DFT results

## BiNiRhSrSb in P4/nmm, #129, (1+1) SL
PBEsol+DMFT results
remark: doubtful: the k-mesh, or the interpolation on it, may be too coarse
electronic specific-heat coefficient γ: 8.870 mJ/(mol K²)

## Nb2C in P-3m1, +0.75% biaxial strain in the (10-10) plane
PBEsol+DMFT results
electronic specific-heat coefficient γ: 2.697 mJ/(mol K²)
experimental value: unstrained Nb2C (orthorhombic): Sommerfeld coefficient = 0.84 mJ/(mol K²) (low-temperature specific heat)

## Cr11Si5 in Pm-3m
PBEsol+DMFT results
electronic specific-heat coefficient γ: 94.03 mJ/(mol K²)

## PtCoGe in F4̄3m, #216
PBEsol+DMFT results
electronic specific-heat coefficient γ: 5.376 mJ/(mol K²)

## Ru₆TiScB in F4̄3m, #216
PBEsol+DMFT results
electronic specific-heat coefficient γ: 40.131 mJ/(mol K²)

## PtNbSi₂ in P4/nmm, #129
PBEsol+DMFT results
electronic specific-heat coefficient γ: 5.128 mJ/(mol K²)

## beta′-RuTa
PBEsol+DMFT results
electronic specific-heat coefficient γ: 4.984 mJ/(mol K²)

## NiTaSrAs₂ in I4̄m2, #119
PBEsol+DMFT results
electronic specific-heat coefficient γ: 10.875 mJ/(mol K²)

## NiPtCo₂ in Amm2, #38, (100) in-plane biaxial strain of -3%
PBEsol+DMFT results
electronic specific-heat coefficient γ: 63.44 mJ/(mol K²)

## Ru₃CoMn₂Ca₃As₆ in F222, #22
PBEsol+DMFT results
electronic specific-heat coefficient γ: 83.91 mJ/(mol K²)

## A15 Mo3Sn in Pm-3n
PBEsol+DMFT results
electronic specific-heat coefficient γ: 6.508 mJ/(mol K²)

## Cr3FeCo4 in I4/mmm
PBEsol+DMFT results
electronic specific-heat coefficient γ: 38.312 mJ/(mol K²)

## GaFe₅V₄(110) slab in P4/mmm, #123, d_slab = 4.0 Å
PBEsol+DMFT results
electronic specific-heat coefficient γ: 38.46 mJ/(mol K²)

## V₂PtGe₄ in R3̄m, #166, at the lattice parameters of PtNi₂Ge₄
PBEsol+DMFT results
electronic specific-heat coefficient γ: 40.075 mJ/(mol K²)

## AlV₃(110) slab in P4/mmm, #123, d_slab = 4.3 Å
PBEsol+DMFT results
electronic specific-heat coefficient γ: 18.784 mJ/(mol K²)

## Hf4Ru5Zn in P4/mmm, at 10 GPa
PBEsol+DMFT results
electronic specific-heat coefficient γ: 9.22 mJ/(mol K²)